Task: estimate the DFT-r2SCAN result for Ag₃Ni₂Y₃ [P6̄2m].
Answer: unit-cell volume 162.3 Å³ and number of atoms in the cell 8

Task: estimate the PET-MAD-S 1.6 (machine-learned potential) result for AlBAs₂ [R3m].
Answer: unit-cell volume (hexagonal axes, Z = 3) 218.8 Å³

Q: What does DFT-r2SCAN give for Mg2VN3 [C2/c]?
A: The unit-cell volume (24 atoms) is 226.3 Å³.

Q: What does DFT-r2SCAN give for PtMnY [Imma]?
A: The unit-cell volume is 224.3 Å³ and the number of atoms in the cell is 12.

Task: estimate the DFT-r2SCAN result for KNO3 [R3m].
Answer: unit-cell volume (hexagonal axes) 224.0 Å³ and number of formula units Z 3

Q: What does DFT-PBE give for lead zirconate titanate 50/50 (Pb₂ZrTiO₆) [Pmm2]?
A: The unit-cell volume (10 atoms) is 139.6 Å³.

Q: What does DFT-r2SCAN give for SrCd5Zn2 [Immm]?
A: The unit-cell volume (Z = 2) is 362.6 Å³ and the volume per atom is 22.66 Å³.

Q: What does DFT-PBEsol give for Cu2Hf3Zr [Cm]?
A: The unit-cell volume is 220.4 Å³, the number of atoms in the cell is 12 and the volume per atom is 18.37 Å³.

Task: estimate the mBEEF result for AgPdZr [I4mm].
Answer: unit-cell volume 106.9 Å³ and number of atoms in the cell 6

Q: What does rSCAN give for Ga₂YN₃ [P3̄m1]?
A: The unit-cell volume (6 atoms) is 66.51 Å³.

Q: What does DFT-PBEsol give for Li₂Sr [P6/mmm]?
A: The unit-cell volume is 97.89 Å³ and the number of atoms in the cell is 3.

Q: What does DFT-HSE06 give for Sn₂Si₂CGe₃ [Amm2]?
A: The unit-cell volume (Z = 2) is 343.4 Å³.

Task: estimate the DFT-r2SCAN result for Au₅Ag₄IrFe₂ [P4/mmm].
Answer: unit-cell volume 195.7 Å³, number of atoms in the cell 12 and volume per atom 16.31 Å³

Task: estimate the GFN1-xTB (tight binding) result for Nb₅Se₂S₂ [C2/m].
Answer: unit-cell volume 316.8 Å³ and number of atoms in the cell 18

Task: estimate the DFT-r2SCAN result for Ag₂Sr₂PAs [P6̄m2].
Answer: unit-cell volume (6 atoms) 144.7 Å³

Q: What does DFT-PBE give for Co₆W₆C [Fd3̄m]?
A: The unit-cell volume is 1289 Å³ and the number of formula units Z is 8.

Q: What does SG4 give for Rh₃Pu [Pm3̄m]?
A: The unit-cell volume (4 atoms) is 60.73 Å³.

Task: estimate the DFT-r2SCAN result for strontium hafnium sulfide (SrHfS₃) [R3̄].
Answer: unit-cell volume (hexagonal axes, Z = 6) 761.7 Å³

Task: estimate the DFT-PBEsol result for NiPt₄CrP [P4/mmm].
Answer: unit-cell volume (7 atoms) 98.80 Å³ and volume per atom 14.11 Å³

Task: estimate the MACE-MPA-0 (machine-learned potential) result for CoCeSi [P4/nmm].
Answer: unit-cell volume (6 atoms) 109.7 Å³

Q: What does DFT-r2SCAN give for Ti2V3C4 [C2/m]?
A: The unit-cell volume (Z = 2) is 184.7 Å³ and the volume per atom is 10.26 Å³.

Q: What does DFT-PBEsol give for Fr4HfTe4 [I-42m]?
A: The unit-cell volume (Z = 2) is 918.8 Å³.

Q: What does SevenNet-l3i5 (machine-learned potential) give for Mo₂NbHf [P2/m]?
A: The unit-cell volume (Z = 1) is 70.68 Å³.

Task: estimate the DFT-r2SCAN result for copper(II) hexafluorotitanate (CuTiF₆) [P3̄1c].
Answer: unit-cell volume (16 atoms) 190.8 Å³

Q: What does r2SCAN+rVV10 give for SnGaIn₂HgP₅ [C2]?
A: The unit-cell volume (40 atoms) is 965.6 Å³.

Q: What does DFT-r2SCAN give for KCuF2 [R-3m]?
A: The unit-cell volume (hexagonal axes) is 243.3 Å³ and the number of atoms in the cell is 12.

Q: What does DFT-r2SCAN give for Zn₃MgS₄ [R3m]?
A: The unit-cell volume (hexagonal axes) is 486.6 Å³ and the number of formula units Z is 3.

Q: What does MACE-MPA-0 (machine-learned potential) give for iron monosilicide (FeSi) [F4̄3m]?
A: The unit-cell volume is 142.3 Å³, the number of atoms in the cell is 8 and the volume per atom is 17.79 Å³.

Task: estimate the SevenNet-l3i5 (machine-learned potential) result for ZnAuMn₂ [P4/mmm] (remark: doubtful: it relaxed to a cell whose proportions differ from the given one's by over 8%).
Answer: unit-cell volume 62.97 Å³ and number of atoms in the cell 4

Task: estimate the DFT-HSE06 result for Zn₇Se₄S₂Te [Cm].
Answer: unit-cell volume (28 atoms) 642.7 Å³ and volume per atom 22.95 Å³

Q: What does optB86b-vdW give for Mg2IrAl3 [P63/mmc]?
A: The unit-cell volume is 200.8 Å³ and the number of formula units Z is 2.

Q: What does DFT-r2SCAN give for SnSi₂Ge [Cm]?
A: The unit-cell volume is 385.1 Å³, the number of formula units Z is 4 and the volume per atom is 24.07 Å³.